DFT results

compound, space group, system, theory, remark, result
GaAl4N5, "I4/m, tetragonal", +0.5% [001] uniaxial strain, evGW0@r2SCAN, -, calculated E_g^dir 5.701 eV
CsYbS2, "P63/mmc, hexagonal", -, DD-PBE0, 4f levels left out, calculated E_g^dir 4.190 eV
NaCdF3, "Pm-3m, cubic", -, evGW0@r2SCAN, -, calculated E_g^dir 8.446 eV; median of the energy distribution of optical transitions 16.27 eV
Pb3Zn2Te5, "I-4m2, tetragonal", using the Hg3Zn2Te5 cell parameters, HSE06 hybrid DFT, -, calculated E_g^dir 0.414 eV
ZnIn4As4S, "R3m, rhombohedral", using the ZnIn4P4S cell parameters, HSE12s, -, calculated E_g^dir 0.880 eV
(11-20) CaAg2Se2 surface, "P-3m1, trigonal", t_film = 4.3 Å, DFT (PBEsol), -, calculated E_g^dir 1.319 eV
SnGe3Se3Te, "Cm, monoclinic", -, HSE06 hybrid DFT, -, calculated E_g^dir 0.815 eV
zinc-blende BeS, F-43m, "+2% uniaxial strain along [110], other dimensions held", HSE06 hybrid DFT, -, calculated E_g^dir 6.641 eV
PtS2, "R-3m, rhombohedral", pressurized to 6 GPa, DD-r2SCANH, -, calculated E_g^dir 1.663 eV
MgCdTe2, R3m, -, HSE06 hybrid DFT, -, calculated E_g^dir 2.158 eV
(100) In3Al2P3As2 surface, "Imm2, orthorhombic", t_film = 8.2 Å, HSE06 hybrid DFT, -, calculated E_g^dir 1.975 eV
Sc2ZnGeN4, I-4, -, DFT (PBEsol), -, calculated E_g^dir 2.901 eV
(100) AgHg2BSe4 surface, "I-4, tetragonal", t_film = 8.6 Å, HSE12, -, calculated E_g^dir 1.929 eV
Cu4I3Cl, "P-43m, cubic", (001) in-plane biaxial strain of -1.5%, DFT-LDA, -, calculated E_g^dir 0.767 eV
(010) InGaPAs surface, "Pmm2, orthorhombic", t_film = 18.3 Å, DFT-LDA, -, calculated E_g^dir 0.532 eV
La4Y3AlO12, "P-1, triclinic", -, r2SCAN meta-GGA, -, calculated E_g^dir 4.824 eV
YInSe3, "R3m, rhombohedral", "nanosheet, 3 ML", HSE06+D3(BJ), "doubtful: the run may have ended in a false, metastable or unconverged electronic or spin state", calculated E_g^dir 0.272 eV
Rb3AgI4, "Cmmm, orthorhombic", -, HSE06 hybrid DFT, -, calculated E_g^dir 3.780 eV
GaAs5Se6Te3, "P3m1, trigonal", (0001) in-plane biaxial strain of -1.5%, HSE06+D3(BJ), -, calculated E_g^dir 0.830 eV
W3MoS3Se5, "P3m1, trigonal", (0001) in-plane biaxial strain of +2%, HISS, -, calculated E_g^dir 0.984 eV
AuAlS2, P2/c, -, DD-PBE0, -, calculated E_g^dir 2.118 eV
HfPbGe2O8, "Pmmm, orthorhombic", using the HfSnGe2O8 cell parameters, GW (G0W0 from PBEsol), -, calculated E_g^dir 2.140 eV
In2Si2S3O3, "P1, triclinic", -2% [001] uniaxial strain, rev-vdW-DF2, -, calculated E_g^dir 1.790 eV
AlBP2, "Pmn21, orthorhombic", +2.25% [100] uniaxial strain, LC-ωPBE, -, calculated E_g^dir 5.958 eV